| compound | space group | theory | result |
|---|---|---|---|
| Mg2TaAl5 | I4/mmm | r2SCAN meta-GGA | states at the Fermi level per eV per atom of its element (Ta 5d) 1.05; states at the Fermi level per eV per atom of its element (Al 3p) 0.25 |
| NbVMoRu | F-43m | r2SCAN meta-GGA | states at the Fermi level per eV per atom of its element (Nb 4d) 0.30; states at the Fermi level per eV per atom of its element (V 3d) 0.50; states at the Fermi level per eV per atom of its element (Mo 4d) 0.29; states at the Fermi level per eV per atom of its element (Ru 4d) 0.22 |
| V4AuGaN2 | P-6m2 | r2SCAN meta-GGA | states at the Fermi level per eV per atom of its element (V 3d) 0.83; states at the Fermi level per eV per atom of its element (Au 5d) 0.12; states at the Fermi level per eV per atom of its element (Ga 4s) 0.053; states at the Fermi level per eV per atom of its element (Ga 4p) 0.16; states at the Fermi level per eV per atom of its element (N 2p) 0.097 |
| Ag5ScSe4 | C2/m | r2SCAN meta-GGA | states at the Fermi level per eV per atom of its element (Ag 4d) 0.013; states at the Fermi level per eV per atom of its element (Sc 3d) 0.014; states at the Fermi level per eV per atom of its element (Se 4p) 0.078 |
| ordered Ca4As0.5P2.5 | I-4 | r2SCAN meta-GGA | states at the Fermi level per eV per atom of its element (Ca 3d) 0.28; states at the Fermi level per eV per atom of its element (As 4s) 0.005; states at the Fermi level per eV per atom of its element (As 4p) 1.78; states at the Fermi level per eV per atom of its element (P 3p) 1.30 |
| BaRh3Ge6 | Cmcm | r2SCAN meta-GGA | states at the Fermi level per eV per atom of its element (Ba 5d) 0.28; states at the Fermi level per eV per atom of its element (Rh 4d) 0.32; states at the Fermi level per eV per atom of its element (Ge 4s) 0.057; states at the Fermi level per eV per atom of its element (Ge 4p) 0.27 |
| Ba2Au5Ga3 | Ibam | r2SCAN meta-GGA | states at the Fermi level per eV per atom of its element (Ba 5d) 0.62; states at the Fermi level per eV per atom of its element (Au 5d) 0.095; states at the Fermi level per eV per atom of its element (Ga 4s) 0.071; states at the Fermi level per eV per atom of its element (Ga 4p) 0.77 |
| ZrV6P4 | P-6m2 | r2SCAN meta-GGA | states at the Fermi level per eV per atom of its element (Zr 4d) 0.53; states at the Fermi level per eV per atom of its element (V 3d) 0.75; states at the Fermi level per eV per atom of its element (P 3p) 0.076 |
| LaPdIn4 | Cmcm | r2SCAN meta-GGA | states at the Fermi level per eV per atom of its element (La 5d) 0.49; states at the Fermi level per eV per atom of its element (La 4f) 0.10; states at the Fermi level per eV per atom of its element (Pd 4d) 0.14; states at the Fermi level per eV per atom of its element (In 5s) 0.054; states at the Fermi level per eV per atom of its element (In 5p) 0.23 |
| La2Cu4InGe3 | P-4m2 | r2SCAN meta-GGA | states at the Fermi level per eV per atom of its element (La 5d) 0.53; states at the Fermi level per eV per atom of its element (La 4f) 0.086; states at the Fermi level per eV per atom of its element (Cu 3d) 0.13; states at the Fermi level per eV per atom of its element (In 5s) 0.063; states at the Fermi level per eV per atom of its element (In 5p) 0.33; states at the Fermi level per eV per atom of its element (Ge 4s) 0.029 |
| ZrVTe4 | C2/m | r²SCAN+rVV10 | states at the Fermi level per eV per atom of its element (Zr 4d) 0.21; states at the Fermi level per eV per atom of its element (V 3d) 0.99; states at the Fermi level per eV per atom of its element (Te 5s) 0.006; states at the Fermi level per eV per atom of its element (Te 5p) 0.30 |
| ScRh2Al | Fm-3m | r2SCAN meta-GGA | states at the Fermi level per eV per atom of its element (Sc 3d) 0.15; states at the Fermi level per eV per atom of its element (Rh 4d) 0.073; states at the Fermi level per eV per atom of its element (Al 3p) 0.13 |